{"formula": "Gd2Au2Sn", "sg": "P4/mbm", "xc": "r2SCAN", "remark": "metallic, and in good metals electrons carry most of the heat", "Pugh's ductility index (B/G)": 2.55, "longitudinal sound velocity [km/s]": 3.41, "transverse sound velocity [km/s]": 1.73, "average elastic wave velocity vm [km/s]": 1.94, "Debye temperature (ΘD) [K]": 200, "κph,min [W/mK]": 0.46}
{"formula": "HfIrAl", "sg": "Pnma, No. 62", "xc": "r2SCAN", "Hf 5d partial density of states at the Fermi level per eV per Hf atom": 0.58, "Ir 5d partial density of states at the Fermi level per eV per Ir atom": 0.26, "Al 3p partial density of states at the Fermi level per eV per Al atom": 0.30}
{"formula": "TiCu2Al on GaP(001)", "xc": "r2SCAN", "areal energy density of the interface [J/m²]": 0.94}
{"formula": "half-Heusler YNiSb", "case": "600 K", "xc": "r2SCAN", "frequency ω at which the normalized cumulative κL of 100 nm grains reaches 50% [cm⁻¹]": 101, "frequency ω at which the normalized cumulative κL of 100 nm grains reaches 90% [cm⁻¹]": 144}
{"formula": "ferroelectric LiTaO3", "case": "titanium substituting for lithium, at the allowed chemical potentials that minimize its formation energy", "xc": "r2SCAN with HSE06 band edges", "defect formation enthalpy with the Fermi energy at midgap [eV]": -3.80}
{"formula": "MgPd2Ag(110) surface", "sg": "I4/mmm, No. 139", "xc": "r2SCAN", "surface energy γ [J/m²]": 1.41}
{"formula": "MgZn3O4(010) surface", "sg": "Pmc21, No. 26", "xc": "r2SCAN", "surface energy γ [J/m²]": 1.12}
{"formula": "YCuOS", "sg": "P4/nmm, No. 129", "xc": "r2SCAN", "remark": "without LO-TO splitting", "ω_max(Γ) [cm⁻¹]": 552}
{"formula": "ThCr2Si2C", "sg": "P4/mmm", "xc": "LDA", "magnetization M [Bohr magnetons per atom]": 0.00}
{"formula": "Ag3Zn8Ga2", "sg": "R-3m", "xc": "r2SCAN", "optical reflectivity R at 450 nm [%]": 76, "optical reflectivity R at 550 nm [%]": 77, "optical reflectivity R at 633 nm [%]": 76, "optical reflectivity R at 650 nm [%]": 76}
{"formula": "TlBeBr3", "sg": "C2/m, No. 12", "xc": "r2SCAN + SOC", "valence-band spin splitting [meV]": 0.00, "coefficient α of the SOC-induced valence-band spin splitting [eV Å]": 0.00, "conduction-band spin splitting Δc [meV]": 0.00, "conduction-band spin-splitting coefficient α [eV Å]": 0.00}
{"formula": "LaAu3Al2", "sg": "Cmcm, No. 63", "xc": "r2SCAN", "La 5d orbital occupancy per atom": 2.1, "normalized first moment of the occupied La 5d projected density of states about EF [eV]": -2.53, "La 4f orbital occupancy per atom": 0.2, "normalized first moment of the occupied La 4f projected density of states about EF [eV]": -2.02, "Au 5d orbital occupancy per atom": 9.6, "normalized first moment of the occupied Au 5d projected density of states about EF [eV]": -5.31}